r2SCAN+D3(BJ) gives C18H10Cl2N2O4 in P2_1/c (remark: doubtful: two programs disagree under rVV10) a lattice constant b of 3.746 Å.